Calculated properties

Task: estimate the PET-MAD-S 1.6 (machine-learned potential) result for InAuPdSn (space group P3m1, No. 156).
Answer: volume of the unit cell (Z = 1) 84.87 Å³ and volume per atom 21.22 Å³